DFT results

formula	space group	functional	result
MgCO3	P321, #150	r²SCAN	electron–LO-phonon coupling constant αe 3.44; polaronic binding energy of a conduction electron 272 meV; electron polaron effective mass 2.4 m_0; hole–LO-phonon Fröhlich coupling αh 6.97; mean LO phonon frequency ωLO 76 meV
LiBa4CuO4(CO3)2	I-42m, #121	r²SCAN	electron–LO-phonon coupling constant αe 7.01; hole–LO-phonon Fröhlich coupling αh 7.18; mean LO phonon frequency ωLO 41 meV
Y2Ag2Te3S	Cm	r²SCAN+rVV10 and r²SCAN	electron–LO-phonon coupling constant αe 1.19; polaronic binding energy of a conduction electron 28 meV; electron polaron effective mass 0.86 m_0; hole–LO-phonon Fröhlich coupling αh 0.801; hole-polaron binding energy Eb 19 meV; hole-polaron mass m_pol 0.44 m_0
Ag2Ga2TeS3	C2, #5	r²SCAN	electron–LO-phonon coupling constant αe 0.350; polaronic binding energy of a conduction electron 11 meV; electron polaron effective mass 0.16 m_0; hole–LO-phonon Fröhlich coupling αh 0.663; hole-polaron binding energy Eb 21 meV; mean LO phonon frequency ωLO 32 meV
AsOF	Cc	r²SCAN+rVV10 and r²SCAN	electron–LO-phonon coupling constant αe 2.36; polaronic binding energy of a conduction electron 148 meV; electron polaron effective mass 1.6 m_0; hole–LO-phonon Fröhlich coupling αh 3.72; hole-polaron binding energy Eb 225 meV; mean LO phonon frequency ωLO 60 meV
Cd(H2PO4)2·2H2O	P21/c	r²SCAN+rVV10 and r²SCAN	electron–LO-phonon coupling constant αe 2.77; polaronic binding energy of a conduction electron 186 meV; electron polaron effective mass 0.92 m_0; mean LO phonon frequency ωLO 65 meV
Mg2Ga2Se4S	P-3m1	r²SCAN+rVV10 and r²SCAN	electron–LO-phonon coupling constant αe 0.586; polaronic binding energy of a conduction electron 21 meV; electron polaron effective mass 0.18 m_0; hole–LO-phonon Fröhlich coupling αh 1.86; hole-polaron binding energy Eb 69 meV